Crystal & Symmetry & Theory & Result \\
\hline
GeTe & P3m1 & rVV10 & unit cell volume (Z = 1) 64.35 Å³ \\
RuNiGeSi & P21 & SevenNet-0 (machine-learned potential) & unit cell volume (8 atoms) 103.7 Å³; volume per atom 12.96 Å³ \\
Hf3ZrSe4H8 & R3m & hybrid DFT (HSE06) & unit cell volume (hexagonal axes) 575.0 Å³; number of atoms in the cell 48 \\
Cs4Zn2SnSi & Amm2 & PET-OMat-S (machine-learned potential) & unit cell volume 679.8 Å³; number of formula units Z 2 \\
Fr2B2S5 & Cmcm & r²SCAN+rVV10 & unit cell volume (36 atoms) 1113 Å³; volume per atom 30.92 Å³ \\
2H-ZnS & - & DFT-PBE & unit cell volume 80.81 Å³; number of formula units Z 2; volume per atom 20.20 Å³ \\
PbGeCTe & P3m1 & rev-vdW-DF2 & unit cell volume (4 atoms) 86.78 Å³ \\
Li3CoF5 & P21 & r²SCAN+U & unit cell volume (36 atoms) 333.0 Å³ \\
Lu2CCl2 & R-3m & r²SCAN+D3(BJ) & unit cell volume (hexagonal axes) 300.9 Å³; number of formula units Z 3 \\
NiSn & P63/mmc & BEEF-vdW & unit cell volume (Z = 2) 71.65 Å³ \\
Sr2Mg3Ag & R-3m & DFT-PBE & unit cell volume (hexagonal axes, 18 atoms) 527.9 Å³; volume per atom 29.33 Å³ \\
Cd6ZnS7 & I-4m2 & DFT (LDA) & unit cell volume (Z = 2) 650.1 Å³; volume per atom 23.22 Å³ \\
HfSn5C6 & P31m & PET-MAD-S 1.6 (machine-learned potential) & unit cell volume (Z = 1) 192.7 Å³ \\
Ti3Al & P63/mmc & r²SCAN+D3(BJ)-ATM & unit cell volume 130.7 Å³; number of formula units Z 2 \\
Hf2CuCo3 & P63/mmc & DFT-PBEsol & unit cell volume 158.4 Å³; number of atoms in the cell 12 \\
rock-salt YS & - & MACE-MPA-0 (machine-learned potential) & unit cell volume 170.0 Å³; number of formula units Z 4 \\